FeSb2 in Pnnm was studied in DFT-PBEsol, where its unit-cell volume equals 115.8 Å³ and its number of atoms in the cell equals 6.

LiCuO2 in Pmmm was studied in r²SCAN+U, where its unit-cell volume equals 110.8 Å³, its number of formula units Z equals 2 and its volume per atom equals 13.85 Å³.